1. WPtBe₄ (F4̄3m, No. 216): r2SCAN cell volume V (Z = 4) 246.5 Å³
2. TiO2 (Pnma): PBEsol cell volume V 197.5 Å³, number of formula units Z 4
3. B2 ScRu: PBE0 cell volume V (Z = 1) 32.42 Å³
4. Ni₃InN (Pm3̄m, No. 221): r2SCAN cell volume V (5 atoms) 56.50 Å³
5. Sr2MgAs2 (Cmc21): r2SCAN cell volume V 577.3 Å³, number of formula units Z 4
6. CsSCN (Pnma): optB88-vdW cell volume V (Z = 4) 411.0 Å³
7. Ba₃Pd₂S (P6₃/mmc, No. 194): r2SCAN cell volume V 404.2 Å³, number of formula units Z 2
8. Y₆CSe₅ (C2/m, No. 12): PET-OMat-S (machine-learned potential) cell volume V (24 atoms) 551.8 Å³
9. Sr₂PdO₃ (Immm, No. 71): PBEsol cell volume V (Z = 2) 178.2 Å³, volume per atom 14.85 Å³
10. h-BN (P6₃/mmc, No. 194): rev-vdW-DF2 cell volume V (Z = 2) 35.91 Å³
11. RuSeF (P3m1, No. 156): rVV10 cell volume V (Z = 1) 50.33 Å³
12. FeCu₂Al₄ (I4/mmm, No. 139): r2SCAN+rVV10 cell volume V 190.8 Å³, number of formula units Z 2
13. Al6As5Sb (P-4m2): PBEsol cell volume V 285.9 Å³, number of formula units Z 1
14. TiVC (Pmn21): PBEsol cell volume V 70.63 Å³, number of atoms in the cell 6
15. Cd₂SnSiAs₄ (I4̄2m, No. 121): HSE06 cell volume V 417.5 Å³, number of formula units Z 2
16. anti-K2NiF4-type Ca₄Sb₂O: PBE+D3(BJ) cell volume V 350.6 Å³, number of formula units Z 2, volume per atom 25.04 Å³
17. Cs2PbCl6 (P-3m1): N12 cell volume V 321.6 Å³, number of atoms in the cell 9, volume per atom 35.73 Å³
18. Sb4Te3Se3 (Cm): MACE-MPA-0 (machine-learned potential) cell volume V (20 atoms) 641.5 Å³
19. MnFe₂MgN (P4/mmm, No. 123): LDA (remark: doubtful) cell volume V (Z = 1) 50.97 Å³, volume per atom 10.19 Å³
20. Pt₂Bi₃Se (P3̄m1, No. 164): r2SCAN+rVV10 cell volume V (Z = 2) 304.0 Å³
21. Ca₂Mg₃Ag₄ (Cmce, No. 64): r2SCAN cell volume V 807.8 Å³, number of atoms in the cell 36, volume per atom 22.44 Å³
22. SmFe₄Ga₈ (I4/mmm, No. 139): PBE cell volume V (Z = 2) 390.0 Å³
23. ordered Ga₀.₂₅Sc₀.₇₅N (P6̄m2, No. 187): PBE cell volume V (8 atoms) 104.6 Å³, volume per atom 13.07 Å³
24. CaMn₂O₄ marokite: HSE06 cell volume V (28 atoms) 306.0 Å³, volume per atom 10.93 Å³
25. tetragonal RbCrF₃ perovskite (I4/mcm, No. 140): r2SCAN+rVV10 cell volume V 298.2 Å³, number of atoms in the cell 20
26. La2GaAl2Ge (Amm2): HISS cell volume V 286.5 Å³, number of atoms in the cell 12
27. TiCuSi2 (P4/nmm): PET-OMat-S (machine-learned potential) cell volume V 110.1 Å³, number of atoms in the cell 8, volume per atom 13.77 Å³
28. Ti₂ReC (I4mm, No. 107): r2SCAN cell volume V 106.2 Å³, number of formula units Z 2
29. ordered Zn₀.₂₅Cd₀.₇₅Se (P4̄3m, No. 215): Stillinger-Weber (force field) cell volume V (8 atoms) 211.2 Å³
30. Ga₃PAs₂ (P3̄m1, No. 164): vdW-DF cell volume V 123.7 Å³, number of atoms in the cell 6
31. NaAlSi (P6̄m2, No. 187): AM05 cell volume V 71.07 Å³, number of formula units Z 1, volume per atom 23.69 Å³
32. Ba₂Au₂Sn (Immm, No. 71): PBEsol cell volume V (Z = 2) 290.8 Å³